DFT results

Cs2HfBr6 (P-3m1) by r2SCAN meta-GGA → ε(0) 7.3